At the r2SCAN+U level, Pu4ZrO10 in R-3m shows an energy above the hull (EAH) of 29 meV atom⁻¹ and a D<sub>calc</sub> of 10.64 g/cc.